First-principles data

Crystal, Symmetry, Case, Functional, (-2/-3) thermodynamic transition level above the valence band edge [eV], (-2/-3) thermodynamic transition level below the conduction band edge [eV], (-3/-4) thermodynamic transition level above the valence band edge [eV], (-3/-4) thermodynamic transition level below the conduction band edge [eV]
AgNb3O8, Ibam, "Ag on Nb's site, site 8j at 0.24 0.23 0", r2SCAN with HSE06 band edges, 1.53, 1.51, 2.15, 0.89